crystal	symmetry	system	functional	one-dimensional root-mean-square displacement of sodium at 298 K from r2SCAN [Å]
LaNaTe₂	R3̄m, rhombohedral	element: Na	r²SCAN, harmonic	0.172